Simulation summary

## tantalum selenide (Ta2Se5) [Cmmm, No. 65]
SCAN+rVV10 results
conventional cell volume (14 atoms): 389.5 Å³

## lead zinc mercury telluride (Pb3ZnHg2Te6) [Cmmm, No. 65]
r2SCAN results
unit cell volume: 747.3 Å³
number of formula units Z: 2
volume per atom: 31.14 Å³

## CdSSeZn [P3m1, No. 156]
Stillinger-Weber (force field) results
unit-cell volume (4 atoms): 95.30 Å³
volume per atom: 23.83 Å³

## GeO4Si [C2, No. 5]
LDA results
unit-cell volume: 355.7 Å³
number of formula units Z: 4